[DFT (r2SCAN)] CuPt-ordered GaAlAs2 (space group R3m): Frohlich mass (hole) = 0.49 m_e, Frohlich mass (electron) = 0.093 m_e
[DFT (r2SCAN)] GaP: Frohlich mass (hole) = 0.45 m_e, Frohlich mass (electron) = 0.35 m_e
[DFT (r2SCAN)] CaIn2P2 (space group P63/mmc): Frohlich mass (hole) = 0.29 m_e, Frohlich mass (electron) = 0.28 m_e
[DFT (r2SCAN)] GaAl2As3 (space group Cc): Frohlich mass (hole) = 0.52 m_e, Frohlich mass (electron) = 0.38 m_e
[DFT (r2SCAN)] Al2SbAs (space group P-4m2): Frohlich mass (hole) = 0.40 m_e, Frohlich mass (electron) = 0.20 m_e